With r²SCAN, we obtain for BeSnN₂ in Pna2₁, no. 33 a wavenumber of the most intense infrared band of 690 cm-1, an IR intensity of the most intense mode of 882 km/mol, a summed IR intensity ΣI_IR of 4228 km/mol and a highest polar longitudinal optical phonon frequency of 831 cm-1.

Calculations on α-VO(TeO3) in P21/c with r²SCAN+U and HSE06 yield a wavenumber of the most intense infrared band of 563 cm-1, an IR intensity of the most intense mode of 1246 km/mol, a summed IR intensity ΣI_IR of 6876 km/mol and a highest polar longitudinal optical phonon frequency of 872 cm-1.

With r²SCAN+rVV10 and r²SCAN, we obtain for BaAu2SnSe3S in P1 a wavenumber of the most intense infrared band of 322 cm-1, an IR intensity of the most intense mode of 214 km/mol, a summed IR intensity ΣI_IR of 1052 km/mol and a highest polar longitudinal optical phonon frequency of 333 cm-1.

Calculations on In2GaAlS6 in C2/c with r²SCAN yield a wavenumber of the most intense infrared band of 179 cm-1, an IR intensity of the most intense mode of 704 km/mol, a summed IR intensity ΣI_IR of 4125 km/mol and a highest polar longitudinal optical phonon frequency of 500 cm-1.

Calculations on MgCoCr4O8 in F-43m with r²SCAN+U and HSE06 yield a wavenumber of the most intense infrared band of 476 cm-1, an IR intensity of the most intense mode of 6247 km/mol, a summed IR intensity ΣI_IR of 9351 km/mol and a highest polar longitudinal optical phonon frequency of 728 cm-1.

Calculations on Na₃LiWO₅ in P1̄, no. 2 with r²SCAN yield a wavenumber of the most intense infrared band of 599 cm-1, an IR intensity of the most intense mode of 915 km/mol, a summed IR intensity ΣI_IR of 5954 km/mol and a highest polar longitudinal optical phonon frequency of 839 cm-1.

Calculations on CuGaTeS in I2₁2₁2₁, no. 24 with r²SCAN yield a wavenumber of the most intense infrared band of 302 cm-1, an IR intensity of the most intense mode of 190 km/mol, a summed IR intensity ΣI_IR of 850 km/mol and a highest polar longitudinal optical phonon frequency of 321 cm-1.

With r²SCAN+rVV10 and r²SCAN, we obtain for NaSbF4 in P21/c a wavenumber of the most intense infrared band of 289 cm-1, an IR intensity of the most intense mode of 228 km/mol, a summed IR intensity ΣI_IR of 1596 km/mol and a highest polar longitudinal optical phonon frequency of 577 cm-1.

Calculations on TiNb(PO₄)₃ in R3c, no. 161 with r²SCAN yield a wavenumber of the most intense infrared band of 921 cm-1, an IR intensity of the most intense mode of 5870 km/mol, a summed IR intensity ΣI_IR of 30740 km/mol and a highest polar longitudinal optical phonon frequency of 1266 cm-1.

Calculations on BaLaAuS3 in Cmcm with r²SCAN+rVV10 and r²SCAN yield a wavenumber of the most intense infrared band of 167 cm-1, an IR intensity of the most intense mode of 785 km/mol, a summed IR intensity ΣI_IR of 2208 km/mol and a highest polar longitudinal optical phonon frequency of 280 cm-1.

With r²SCAN, we obtain for Zn₂Si₂As₃P in C2, no. 5 a wavenumber of the most intense infrared band of 456 cm-1, an IR intensity of the most intense mode of 442 km/mol, a summed IR intensity ΣI_IR of 1863 km/mol and a highest polar longitudinal optical phonon frequency of 470 cm-1.

Calculations on HgCrO₄ in Cmcm, no. 63 with r²SCAN yield a wavenumber of the most intense infrared band of 785 cm-1, an IR intensity of the most intense mode of 2090 km/mol, a summed IR intensity ΣI_IR of 4775 km/mol and a highest polar longitudinal optical phonon frequency of 994 cm-1.